* monoclinic cobalt telluride (Co3Te4) in C2/m: r2SCAN density of states at the Fermi level 0.34 per eV per atom
* tetragonal Ca3Ni2In5 intermetallic in P4/mbm: r2SCAN density of states at the Fermi level 0.45 per eV per atom
* orthorhombic scandium nickel germanide (ScNi5Ge2) in Immm: r2SCAN density of states at the Fermi level 0.60 per eV per atom
* tetragonal Fe2NiAl4 intermetallic in I4/mmm: r2SCAN density of states at the Fermi level 0.26 per eV per atom
* tetragonal RuRh3Ga4 intermetallic in P4/mmm: r2SCAN density of states at the Fermi level 0.21 per eV per atom
* rhombohedral thallium plutonium bromide (TlPu3Br8) in R-3m: r2SCAN+U density of states at the Fermi level 0.59 per eV per atom
* BaZn2Sn2 in P4/nmm: r2SCAN density of states at the Fermi level 0.25 per eV per atom
* orthorhombic scandium cobalt antimonide (Sc3CoSb2) in Pnma: r2SCAN density of states at the Fermi level 0.45 per eV per atom
* cubic Li2AgSn intermetallic in Fm-3m: r2SCAN density of states at the Fermi level 0.28 per eV per atom
* monoclinic iridium platinum germanide (Ir2PtGe4) in C2/m: r2SCAN density of states at the Fermi level 0.26 per eV per atom
* BaCa2IrO5 in Immm: r2SCAN density of states at the Fermi level 0.21 per eV per atom
* Ba2RhAg in Amm2: r2SCAN density of states at the Fermi level 0.18 per eV per atom
* tetragonal SrCu4Al8 intermetallic in I4/mmm: r2SCAN density of states at the Fermi level 0.21 per eV per atom
* tetragonal Au2PdAl intermetallic in P4/mmm: r2SCAN density of states at the Fermi level 0.47 per eV per atom
* monoclinic Pd8GeBi2 in C2/m: r2SCAN density of states at the Fermi level 0.35 per eV per atom
* hexagonal Hf3Rh2Ga3 intermetallic in P-62m: r2SCAN density of states at the Fermi level 0.46 per eV per atom
* monoclinic CaMn2SbO4 in C2/c: r2SCAN+U density of states at the Fermi level 0.055 per eV per atom
* monoclinic Ba8SrPt4 intermetallic in C2/m: r2SCAN density of states at the Fermi level 0.52 per eV per atom
* orthorhombic scandium palladium germanide (Sc3Pd4Ge4) in Immm: r2SCAN density of states at the Fermi level 0.55 per eV per atom
* tetragonal Sr2Nb2O5N in P4/mmm: r2SCAN density of states at the Fermi level 0.19 per eV per atom
* Y9In3N2 in P-3m1: r2SCAN density of states at the Fermi level 0.63 per eV per atom
* tetragonal HfTiPd intermetallic in P4/mmm: r2SCAN density of states at the Fermi level 0.64 per eV per atom
* rhombohedral BaPdAgIn intermetallic in R3m: r2SCAN density of states at the Fermi level 0.52 per eV per atom
* orthorhombic TiCuGa intermetallic in Cmcm: r2SCAN density of states at the Fermi level 0.41 per eV per atom